Simulation summary

Within VASP (PBEsol), ZnTe doped to 10^16.9 cm⁻³ with copper and grown at 520 °C with the anion chemical potential a fraction 1 of the way from the anion-poor to the anion-rich limit is found to have a common logarithm of the number of holes per cubic centimeter of 18.12, an acceptor ionization energy of 0.0622 eV and a supersaturation of the dopant of -0.820 eV.